When LaSmRh4Si4 (Cmmm) is calculated with MACE-MPA-0 (machine-learned potential), the volume of the conventional unit cell (20 atoms) is 347.8 Å³. We ran PBEsol on Al1 N2 Sc1 (P4/mmm, No. 123) and found that its volume of the conventional unit cell is 39.69 Å³ and its number of formula units Z is 1. We ran r2SCAN+rVV10+SOC on La1 Mg2 Zn4 (I4/mmm, No. 139) and found that its volume of the conventional unit cell is 267.2 Å³ and its number of atoms in the cell is 14. When La3 N6 V2 (I4/mmm, No. 139) is calculated with PBE, the volume of the conventional unit cell is 306.2 Å³, the number of atoms in the cell is 22 and the volume per atom is 13.92 Å³. We ran HSE06 on Al2 Cd1 O4 (R3m, No. 160) and found that its volume of the conventional unit cell (hexagonal axes) is 1767 Å³ and its number of atoms in the cell is 168. We ran PET-OMAD-S (machine-learned potential) on Hf1 Pd1 Sn1 (Cmcm, No. 63) and found that its volume of the conventional unit cell is 221.2 Å³ and its number of formula units Z is 4. We ran PBE on Al1 Ga2 Li3 O6 (C2/m, No. 12) and found that its volume of the conventional unit cell is 215.7 Å³ and its number of atoms in the cell is 24. When Ag3 Ni2 Zr1 (P6/mmm, No. 191) is calculated with HSE06, the volume of the conventional unit cell (Z = 1) is 100.2 Å³. We ran PBEsol on In4SeS (Pm) and found that its volume of the conventional unit cell (6 atoms) is 149.6 Å³. We ran r²SCAN on Pd3 Th1 (Pm-3m, No. 221) and found that its volume of the conventional unit cell (4 atoms) is 73.96 Å³ and its volume per atom is 18.49 Å³. We ran r2SCAN+U on Fe1 Li2 O3 (Cc, No. 9) and found that its volume of the conventional unit cell (Z = 4) is 200.6 Å³ and its volume per atom is 8.360 Å³. When Ag1 As1 Bi1 I1 (R3m, No. 160) is calculated with PET-OMat-S (machine-learned potential), the volume of the conventional unit cell (hexagonal axes, Z = 3) is 348.5 Å³.